When orthorhombic Ba3Ga2GeSn (space group Imm2) is calculated with r²SCAN (remark: metallic, and in good metals electrons carry most of the heat), the B/G ratio is 1.51, the longitudinal elastic wave velocity (vl) is 3.52 km/s, the transverse sound velocity is 2.09 km/s, the vm is 2.31 km/s, the Debye temperature is 214 K and the κL,min is 0.41 W/(m·K).

When orthorhombic BPS4 (space group I222) is calculated with r2SCAN+rVV10, the B/G ratio is 2.04, the longitudinal elastic wave velocity (vl) is 3.88 km/s, the transverse sound velocity is 2.11 km/s, the vm is 2.36 km/s, the Debye temperature is 252 K and the κL,min is 0.58 W/(m·K).